Simulation summary

| formula | space group | system | theory | formation energy from the elements [eV per atom] | experimental value |
|---|---|---|---|---|---|
| Ti2ScGe2N6 | R-3m, no. 166 | - | DFT (PBEsol) | -1.11 | - |
| Co2Eu3H12 | P-3m1, no. 164 | - | r2SCAN meta-GGA | -0.51 | - |
| BiZr2Sc | I-4, no. 82 | - | r2SCAN meta-GGA | -0.39 | - |
| ScWTcOs | F-43m | - | r2SCAN meta-GGA | -0.33 | - |
| K2B4O7 | P-1, no. 2 | - | rev-vdW-DF2 | -2.51 | K2B4O7 (phase not stated): formation enthalpy = -796.9 kcal/mol, or -2.658 eV/atom (polycrystal, 298 K, solution calorimetry) |
| NiTl2KBr6 | P2_1/c, no. 14 | - | r2SCAN+U+rVV10 | -0.92 | - |
| NaCuAl2Se4 | I-42m | - | r2SCAN meta-GGA | -0.91 | - |
| Fe3Mn3Ge2 | P-6m2, no. 187 | - | r2SCAN meta-GGA | -0.04 | - |
| Bi2Ba2O2Te2S | C2/m, no. 12 | - | r2SCAN meta-GGA | -1.63 | - |
| V5Tc5O24 | C2 | - | HSE06 hybrid DFT | -1.95 | - |
| C18H10Cl2O2Se2 | P2_1/c, no. 14 | - | r2SCAN+D4 | -0.12 | - |
| Al4CuPt3Sr2 | P-4m2, no. 115 | - | r2SCAN meta-GGA | -0.88 | - |
| AlNb2TiC2 | P6_3/mmc, no. 194 | - | r2SCAN+SOC | -0.80 | - |
| Bi17K15O32 | C2, no. 5 | - | r2SCAN+rVV10 | -1.48 | - |
| V3P | P4_2/n, no. 86 | - | r2SCAN meta-GGA | -0.74 | - |
| MoVB3 | Amm2, no. 38 | Amm2 ordered phase, 39% dissimilar pairs | DFT (PBEsol) | -0.64 | - |